Calculations on Co2PdTe3 (space group P2_1/m, #11) with r2SCAN+rVV10 yield a density of electronic states at εF of 0.52 per eV per atom.

Calculations on La2AuZn3 (space group Fmmm, #69) with r²SCAN yield a density of electronic states at εF of 0.76 per eV per atom.